Within DFT-PBEsol, NaAlPH (Cmc21) is found to have a cell volume V of 275.0 Å³, a number of atoms in the cell of 16 and a volume per atom of 17.19 Å³.
Within DFT-PBEsol, NaGaH4 (P42/nmc) is found to have a cell volume V (Z = 2) of 146.8 Å³.
Within DFT-r2SCAN, Cd5Ag (P-6m2) is found to have a cell volume V (6 atoms) of 122.6 Å³.
CrRh2Sn (I4/mmm) was studied in DFT-PBEsol, where its cell volume V (8 atoms) equals 117.8 Å³.
HgBeS2 (I-42d) was studied in r2SCAN+rVV10, where its cell volume V equals 303.5 Å³ and its number of atoms in the cell equals 16.
MgZnO2 (P4/nmm) was studied in DFT-PBEsol, where its cell volume V equals 76.47 Å³ and its number of formula units Z equals 2.
Within DFT-r2SCAN, CaSe2 (I4/mcm) is found to have a cell volume V (12 atoms) of 294.8 Å³.
bismuth oxyselenide (I4/mmm) was studied in DFT-PBEsol, where its cell volume V (Z = 2) equals 182.3 Å³.
Al4PAs2Sb (R3m) was studied in GFN1-xTB (tight binding), where its cell volume V (hexagonal axes) equals 537.7 Å³, its number of atoms in the cell equals 24 and its volume per atom equals 22.40 Å³.
Cs2HfP2 (Ibam) was studied in DFT-PBE, where its cell volume V (Z = 4) equals 764.2 Å³.
W4Hf3Si5 (Cm) was studied in PET-MAD-S 1.6 (machine-learned potential), where its cell volume V (24 atoms) equals 396.7 Å³.
Within rVV10, GePtS2Se2 (P2/m) is found to have a cell volume V of 128.6 Å³ and a number of formula units Z of 1.
TiTaGe2Si2 (C2) was studied in PET-MAD-S 1.6 (machine-learned potential), where its cell volume V (Z = 2) equals 179.5 Å³.
SrAlO(BO3) (P-6) was studied in DFT-r2SCAN, where its cell volume V equals 79.38 Å³ and its number of formula units Z equals 1.
Within rev-vdW-DF2, KLaTe2 (R-3m) is found to have a cell volume V (hexagonal axes) of 459.3 Å³ and a number of formula units Z of 3.
In4Sb3As (P-43m) was studied in PET-OMat-S (machine-learned potential), where its cell volume V equals 278.0 Å³ and its number of atoms in the cell equals 8.
MnInF6 (R-3m) was studied in HISS, where its cell volume V (hexagonal axes) equals 287.4 Å³ and its number of atoms in the cell equals 24.
α-CW2 (P-3m1) was studied in DFT-PBEsol, where its cell volume V equals 37.03 Å³ and its number of formula units Z equals 1.
AuPd2Al4 (Cmmm) was studied in DFT-PBEsol, where its cell volume V (Z = 2) equals 220.6 Å³.
AuCrTe2 (P-3m1) was studied in PET-OMat-S (machine-learned potential), where its cell volume V equals 94.82 Å³ and its number of formula units Z equals 1.
Cs2MoTeF12 (P1) was studied in r2SCAN+rVV10, where its cell volume V (16 atoms) equals 279.5 Å³.
aluminum antimonide (Pa-3) was studied in PET-MAD-S 1.6 (machine-learned potential), where its cell volume V equals 431.5 Å³ and its number of formula units Z equals 8.
Within SevenNet-0 (machine-learned potential), MnCoPt (I4mm) (remark: doubtful: it relaxed to a cell whose proportions differ from the given one's by over 8%) is found to have a cell volume V (6 atoms) of 79.63 Å³.
CuGaO3 (C2/c) was studied in DFT-r2SCAN, where its cell volume V (Z = 16) equals 870.4 Å³.
SrMn2As2 (P-3m1) was studied in optB86b-vdW, where its cell volume V equals 109.1 Å³ and its number of formula units Z equals 1.
Ba5Bi2O2 (C2/m) was studied in DFT-PBEsol, where its cell volume V (18 atoms) equals 602.5 Å³ and its volume per atom equals 33.47 Å³.
HfNbO4 (I-4m2) was studied in DFT-PBE, where its cell volume V (12 atoms) equals 165.4 Å³ and its volume per atom equals 13.79 Å³.
Ti2Mo2CN (Cmmm) was studied in MACE-MPA-0 (machine-learned potential), where its cell volume V (Z = 2) equals 148.8 Å³.
Ag4Pt (R-3m) was studied in DFT (LDA), where its cell volume V (hexagonal axes) equals 235.7 Å³ and its number of atoms in the cell equals 15.
Within DFT-PBEsol, Sc2ZrNbGe2 (P-4m2) is found to have a cell volume V (6 atoms) of 116.0 Å³.
Within PET-MAD-S 1.6 (machine-learned potential), In2GaP2As (Imm2) is found to have a cell volume V of 296.3 Å³, a number of formula units Z of 2 and a volume per atom of 24.69 Å³.
Within r2SCAN+U+rVV10, FeSnSe2O6 (P-1) is found to have a cell volume V (Z = 8) of 1126 Å³ and a volume per atom of 14.08 Å³.